First-principles data

- MgAgAs-type LuPtSb: r²SCAN+rVV10 total magnetic moment 0.00 μB per formula unit
- Na₄NbB₃N₆ (Im3̄m, cubic): r2SCAN total magnetic moment 0.00 μB per formula unit
- Y₂Ti₂O₇ (P2₁, monoclinic): r2SCAN total magnetic moment 0.00 μB per formula unit
- RuFeCoSi (F4̄3m, cubic): r2SCAN total magnetic moment 4.99 μB per formula unit